DFT results

Q: What does DFT-r2SCAN give for the CaSc4O6(131) surface in C2/m?
A: The surface energy per unit area is 1.03 J/m2.

Task: estimate the DFT-r2SCAN result for the WMo2(111) surface in Fmmm (Mo termination above W).
Answer: surface energy per unit area 3.40 J/m2

Task: estimate the r²SCAN+rVV10 result for the Mg3CdTe4(110) surface in P-43m.
Answer: surface energy per unit area 0.45 J/m2

Task: estimate the r²SCAN+rVV10 result for the Mg2TeSe(11-21) surface in P63/mmc (remark: perhaps lowered by a distortion).
Answer: surface energy per unit area 0.65 J/m2

Task: estimate the r²SCAN+U result for the (100) surface plane of NiFeO(PO4) in Pnma (O termination above FeO2P).
Answer: surface energy per unit area 1.40 J/m2

Task: estimate the r²SCAN+rVV10 result for the (21-31) surface of CsTaTe3 in P63/mmc.
Answer: surface energy per unit area 0.25 J/m2

Q: What does r²SCAN+rVV10 give for the Cd4Te3S(110) surface in Pmn21 (CdS termination above CdTe)?
A: The surface energy per unit area is 0.38 J/m2.

Task: estimate the DFT-r2SCAN result for the CsCl-type ruthenium monosilicide(110) surface in Pm-3m.
Answer: surface energy per unit area 1.68 J/m2

Q: What does DFT-r2SCAN give for the NaBa3O2(103) surface in Pmmn?
A: The surface energy per unit area is 0.19 J/m2.

Q: What does PET-OMat-S (machine-learned potential) give for the Nb2W2Mo3(100) surface in C2/m (14.9 Å thick film)?
A: The surface energy per unit area is 2.92 J/m2.

Task: estimate the r²SCAN+rVV10 result for the AlSI(010) surface in Pca21.
Answer: surface energy per unit area 0.10 J/m2

Task: estimate the PET-MAD-S 1.6 (machine-learned potential) result for the Au3CuIn(001) surface in P21/c (8.3 Å thick film).
Answer: surface energy per unit area 0.82 J/m2

Task: estimate the DFT-PBEsol result for the Nb2Ru6B(111) surface in Fm-3m (9.1 Å thick film).
Answer: surface energy per unit area 2.99 J/m2

Q: What does DFT-r2SCAN give for the (20-21) surface of NbC in P63/mmc?
A: The surface energy per unit area is 2.32 J/m2.
When NbC (Fm-3m) is measured, the mean surface energy is 2.35 J/m².

Q: What does DFT-r2SCAN give for the (11-1) surface of Dy10TiSi9O34 in Cm (remark: may be polar)?
A: The surface energy per unit area is 1.51 J/m2.

Task: estimate the DFT-r2SCAN result for the (001) surface of NbCuSi in P4/nmm.
Answer: surface energy per unit area 2.17 J/m2